Sc4RuSb [P2_1/m, monoclinic] by r2SCAN => mean atomic volume 21.2 Å3/atom
Sr2Co2CuO5 [Amm2, orthorhombic] by PBEsol => net magnetization 0.35 μB/atom
pyrochlore scandium disilicate [Fd-3m, cubic], under biaxial strain of -3% in the (111) plane, other dimensions fixed by DD-RSH-CAM => calculated lowest direct band-gap energy E_dir 7.834 eV
MgRhPtGa [F-43m, cubic] by r2SCAN => per-atom electron population of the occupied Rh(4d) states 8.6, mean energy of the filled rhodium 4d states measured from the Fermi level -2.85 eV, per-atom electron population of the occupied Pt(5d) states 9.2, mean energy of the filled platinum 5d states measured from the Fermi level -4.23 eV, per-atom electron population of the occupied Ga(4s) states 1.2, mean energy of the filled gallium 4s states measured from the Fermi level -7.98 eV
NaCl·H2O [Pmma] by r2SCAN+rVV10 => E_hull 14 meV atom⁻¹, crystal binding energy relative to isolated atoms 3.48 eV/atom, density 1.85 g/cc
Ca4Pt [Pm-3m] by r2SCAN => wavenumber of the lowest-lying optical phonon at the Brillouin zone centre (negative if imaginary) 57.84 cm⁻¹
rhombohedral copper indium oxide (11-20) grown on trirutile magnesium bismuthate (110) by r2SCAN+rVV10 with HSE06 band edges => valence band offset ΔE_v (positive if lower in Bi2MgO6) 0.771 eV, conduction band offset ΔE_c (positive if lower in Bi2MgO6) 1.39 eV
HfFeAl [Amm2, orthorhombic] by r2SCAN => total DOS at the Fermi energy calculated with SOC 0.57 per eV per atom, E_coh with spin-orbit coupling 5.13 eV/atom